Compound & Space group & Case & Functional & Result \\
\hline
GeSiO4 & Pc & (010) surface, 15.3 Å film & PBE+D3 & calculated smallest direct gap 1.562 eV \\
monoclinic MgMnI$_{5}$ & Cm, #8 & - & r2SCAN+rVV10 & largest atomic moment 4.27 μB; magnetisation 0.19 T; size of the spin polarisation at Fermi level 95 %; lead of parallel spins over the best other order 16 meV per magnetic atom \\
hexagonal WC & P-6m2, #187 & +3% equibiaxial strain in (0001), other strain components zero & DFT (PBE) & resistivity times mean free path, ρλ (in the basal plane) 23.06 10⁻¹⁶ Ω m²; resistivity times mean free path, ρλ (along c) 35.61 10⁻¹⁶ Ω m²; energy relative to the unstrained cell 50.43 meV/atom; mean in-plane stress, positive in tension 23.90 GPa \\
monoclinic CdZn(SCN)$_{4}$ & C2, #5 & - & r2SCAN meta-GGA & volume 21.0 Å³/atom \\